DFT results

1. BaMgAlSn$_{2}$ in I$\bar{4}$m2, no. 119: r2SCAN (remark: metallic, and in good metals electrons carry most of the heat) Pugh ratio (K/G) 2.41, longitudinal elastic wave velocity (v$_{l}$) 3.63 km/s, sound velocity v$_{T}$ (shear mode) 1.88 km/s, average speed of sound 2.10 km/s, Θ$_{D}$ 205 K, minimum lattice thermal conductivity κ$_{min}$ 0.44 W/(m K)
2. In2O3, Pt migration by the interstitial mechanism, bixbyite, charge +2: CCSD(T) embedded in RPA+ (remark: r2SCAN's barrier changed by +0.32 eV from the smaller supercell to the larger, so it may not be converged in the cell's size; r2SCAN's value in the smaller cell, where this and the later corrections are taken, differs from the larger cell's by 0.32 eV; In earlier runs, with structures that HSE06 relaxed itself, its barrier was 1.31 eV, so r2SCAN's may not suit this or the later methods; The program warned of embedding_open_shell_cut; this method missed its lab check) ΔE$_{m}$ for three-dimensional migration 1.29 eV
3. Ta$_{2}$NbRu$_{4}$Co$_{5}$ in Pm, no. 6: rVV10 density of states within about 0.4 eV of the Fermi energy 1.083 states/eV per atom
4. Cu$_{10}$Te$_{4}$S$_{13}$ in Cm, no. 8, interstitial hydrogen, under the most favorable growth conditions for the defect: r2SCAN with HSE06 band edges defect formation energy at the valence band maximum (q = +1) 0.39 eV, defect formation energy at the valence band maximum (q = 0) 1.25 eV, defect formation energy at the valence band maximum (q = -1) 2.28 eV